Computed values

KH2PO4 [Fdd2, orthorhombic] | MACE-MPA-0 (machine-learned potential) | volume of the unit cell 817.0 Å³ | number of atoms in the cell 64
SrPdCuGe2 [I-4m2, tetragonal] | DFT (PBEsol) | unit cell volume (10 atoms) 187.7 Å³
calcite CaCO3 [R-3c] | vdW-DF2 | cell volume (hexagonal axes, Z = 6) 384.6 Å³
Zn2SiS4 [Pmc21, orthorhombic] | r2SCANh | cell volume (28 atoms) 579.0 Å³
LaInSi2 [P-3m1, trigonal] | DFT (r2SCAN) | volume of the unit cell (8 atoms) 190.1 Å³ | volume per atom 23.77 Å³
Cs2AgAuI4 [Cm, monoclinic] | r2SCAN+rVV10 | unit cell volume (Z = 2) 673.8 Å³
Zr5VC6 [C2/m, monoclinic] | LAK | unit cell volume 303.5 Å³ | number of atoms in the cell 24 | volume per atom 12.65 Å³
Hf3ZnCo2Ga3 [P-6, hexagonal] | DFT (PBEsol) | unit cell volume (Z = 1) 137.1 Å³